{"formula": "Ba5BeB2N6", "sg": "I4/mmm", "xc": "r2SCAN+rVV10", "magnetic moment [μB/formula unit]": 0.00}
{"formula": "SrTi(PO4)2", "sg": "C2/c", "xc": "HSE", "magnetic moment per formula unit [μB]": 0.00}